Calculated properties

Calculations on a hafnium disulfide/SiH van der Waals heterostructure with HSE06 with r2SCAN's spin-orbit shift yield a theoretical Eg(SiH) of 2.91 eV and a theoretical Eg(HfS2) of 2.01 eV.
With r2SCAN meta-GGA, we obtain for SrAu6Si2 [P4/mmm] a mean Bader effective charge QB of Sr of 1.44 e, a mean Bader effective charge QB of Au of -0.40 e and a mean Bader effective charge QB of Si of 0.47 e.
With r2SCAN meta-GGA, we obtain for Y6Si2PSe3 [C2/m] a bare intraband plasma frequency ħω_p of 3.23 eV, a lowest principal unscreened plasma frequency of 3.00 eV, a ħω of the lowest plasmon of 16.09 eV, a threshold photon energy ħω_ib for interband absorption of 0.56 eV, an absorptance averaged over the solar spectrum in the opaque limit of 63 % and a visible light transmission (VLT) through a 10 nm film of 46 %.
Calculations on Ag2MnSiS4 [I-42m] with r2SCAN meta-GGA yield a net spin moment of 0.62 μB per atom.
Calculations on Zr12AgAl3 [P4/mmm] with r2SCAN meta-GGA yield a volume per atom of 21.0 Å³ per atom.
Calculations on nickel monoaluminide (110) on beryllium oxide (10−10) with r2SCAN+rVV10 with HSE06 band edges yield a Schottky barrier to the conduction band of 4.94 eV.
With r2SCAN meta-GGA, we obtain for the (01-12) facet of Ce2Co15Ga2 [R-3m] a surface formation energy of 1.97 J/m2.
With r2SCAN meta-GGA, we obtain for Cu2MnSb [P4/mmm] an E_form of 0.02 eV/atom.
Calculations on NaScP2S6 [Fdd2] (at 600 K) with r2SCAN meta-GGA yield a median mean free path of heat carriers of 7.5 nm, a median vg (heat carriers) of 2.1 km/s and a κ-weighted median phonon relaxation time of 3.4 ps.
With r2SCAN+D3, we obtain for As39Si14S28.7Se18.3 glass (remark: a learned potential made the glass) a theoretical Eg (without band tails) of 1.902 eV.
With r2SCAN+rVV10, we obtain for Tl4Y3NpTe8 [R-3m] an E_form of -1.19 eV/atom.
Calculations on Sr9Ni7O21 [R-3c] with r2SCAN+U yield a shear elastic modulus of 61 GPa and a Young's modulus of 157 GPa.
With DFT (PBEsol), we obtain for CoCu2 [P-3m1] (+3% biaxial strain in the (0001) plane) a volume per atom of 11.4 Å³ per atom.
With r2SCAN meta-GGA, we obtain for dolerophanite (Cu2O(SO4)) a mean Bader effective charge QB of Cu of 1.27 e, a mean Bader effective charge QB of S of 4.07 e and a mean Bader effective charge QB of O of -1.32 e.
Calculations on Ca2FeN2 [C2/m] (at 300 K) with r2SCAN meta-GGA yield a median mean free path of heat carriers of 39 nm, a median vg (heat carriers) of 3.5 km/s and a κ-weighted median phonon relaxation time of 10 ps.
Calculations on Al4As2O9 [Pbam] with r2SCAN meta-GGA yield a vibrational contribution to the free energy at 50 K of 84 meV/atom, a vibrational contribution to the free energy at 100 K of 84 meV/atom, a vibrational contribution to the free energy at 200 K of 78 meV/atom, a vibrational contribution to the free energy at 298 K of 67 meV/atom, a vibrational contribution to the free energy at 600 K of -1 meV/atom and a vibrational contribution to the free energy at 1000 K of -143 meV/atom.
Calculations on B impurity on a mixed (Ge,Si) site at the interface between CoSi2(001) and Si0.5Ge0.5(001) (1.62×10¹⁴ per cm²) with HSE06 hybrid DFT (remark: another sort of site lies lower; the contact is strongly strained; an idealized interface; the same calculation in r2SCAN failed its lab check) yield a segregation energy from bulk Si0.5Ge0.5 of -0.97 eV, a segregation energy from bulk CoSi2 of -1.73 eV and an impurity transfer energy from bulk Si0.5Ge0.5 to bulk CoSi2 of 0.76 eV.
Calculations on Hf2RhZn [P4/mmm] with r2SCAN meta-GGA yield an E_form of -0.53 eV/atom.
Calculations on CaAl2Si2O8 [P-3c1] with r2SCAN meta-GGA yield a ν of the strongest IR band of 895 cm-1, an integrated molar absorption coefficient of the strongest IR band of 2917 km/mol, a total integrated IR intensity of 8871 km/mol and a largest ωLO among the polar modes of 1275 cm-1.
With r2SCAN meta-GGA, we obtain for La3Rh2Ag2Si4 [Immm] a reflectivity for light of wavelength 450 nm of 42 %, a reflectivity for light of wavelength 550 nm of 43 %, a reflectivity for light of wavelength 633 nm of 44 % and a reflectivity for light of wavelength 650 nm of 44 %.
With r2SCAN meta-GGA, we obtain for Y2Cu3Ga [Fmmm] an yttrium 4d density of states at the Fermi energy per eV per yttrium atom of 0.88, a copper 3d density of states at the Fermi energy per eV per copper atom of 0.12, a gallium 4s density of states at the Fermi energy per eV per gallium atom of 0.027 and a gallium 4p density of states at the Fermi energy per eV per gallium atom of 0.86.
Calculations on BiGaRuO6 [P42nm] with r2SCAN meta-GGA (remark: may be too low, without LO-TO splitting) yield an ω_max of 734 cm-1.
With HSE06 + spin-orbit coupling, we obtain for electrons in BaAs2 [Pc] a Seebeck coefficient at 600 K and a carrier concentration of 1e+18 cm⁻³ of -545 μV/K, a Seebeck coefficient at 600 K and a carrier concentration of 1e+19 cm⁻³ of -351 μV/K, a Seebeck coefficient at 600 K and a carrier concentration of 1e+20 cm⁻³ of -171 μV/K and a Seebeck coefficient at 600 K and a carrier concentration of 1e+21 cm⁻³ of -86 μV/K.
With r2SCAN with HSE06 band edges, we obtain for the point defect N_Ga in GaAl2N3 [Cm] (site 2a at 0 0 0, in the growth that favours it most) a ΔHf (EF = E_VBM + Eg/2) of 8.96 eV.